Calculated properties

CsSb4O6Cl (P6/mmm) by HSE06 → theoretical smallest direct gap 4.03 eV